Computed values

At the r2SCAN level, Fr₂AmF₆ (P3̄m1) shows a field gradient Vzz (Fr) of -8.17 ×10²¹ V/m², a field gradient's asymmetry (Fr) of 0.07, a field gradient Vzz (F) of 5.29 ×10²¹ V/m² and a field gradient's asymmetry (F) of 0.11.